Calculated properties

crystal; space group; system; functional; remark; elastic Debye temperature [K]
CaCd; Pnma; -; DFT-HSE06; -; 199.4
KAgTe; P63/mmc; -; DFT-PBEsol; -; 189.6
Fe2Ni5Pd5; Pmm2; Pmm2 order with 67% unlike pairs; EAM (force field); -; 317.3
Cs2SrClI3; Immm; -; DFT-r2SCAN; -; 108.5
Cd2HgS3; Imm2; -; DFT-r2SCAN; -; 193.7
GaAl4N5; Imm2; -; PET-OMAD-S (machine-learned potential); -; 807.8
W3Ni2; C2/m; -; DFT-HSE06; -; 373.0
Ca2Zr2PbGeO10; P1; -; SevenNet-l3i5 (machine-learned potential); -; 408.7
AgAlSiO4; I-4; -; DFT (LDA); -; 373.1
Be2Ge2PAs3; C2; -; DFT-r2SCAN; -; 450.2
InAl5N6; P31m; -; DFT-PBEsol; -; 751.5
Sc2SbSe; P4/mmm; -; DFT-r2SCAN; -; 348.4
V5Pb; Cmmm; -; DFT-r2SCAN; -; 394.9
Ta5WMo6; Immm; -; DFT-PBEsol; -; 358.9
Sc2InYN4; Cmmm; -; DFT-PBEsol; -; 643.1
Sr4AlGa3O10; Fmm2; -; DFT-PBEsol; -; 445.2
Ba2Ti3MnAs4O2; Fmmm; -; DFT-r2SCAN; doubtful; 280.4
CdScAsSe; R3m; -; DFT (LDA); -; 156.4
Li7In; P-1; -; DFT-r2SCAN; -; 289.6
SrPbTi2O6; Pmm2; -; DFT-PBEsol; -; 473.5
Ta2Ni4Al5Ge; I4/mmm; -; SevenNet-0 (machine-learned potential); -; 275.2
ScIrCoGe; F-43m; on the lattice of ScIrCoSn; DFT-r2SCAN; -; 257.0
KBeAs; P-6m2; -; DFT-PBEsol; -; 375.7
AuRhS2; R-3m; -; DFT-PBEsol; -; 262.0